{"compound": "Zn4PdIr2", "space_group": "I4/mmm, no. 139", "method": "DFT (r2SCAN)", "average Bader volume per Ir atom [Å³]": 20.0, "average Bader volume per Pd atom [Å³]": 16.9, "average Bader volume per Zn atom [Å³]": 12.0}
{"compound": "EuCsS2", "space_group": "R-3m, no. 166", "method": "r²SCAN+rVV10", "average Bader volume per Cs atom [Å³]": 36.5, "average Bader volume per Eu atom [Å³]": 18.2, "average Bader volume per S atom [Å³]": 33.3}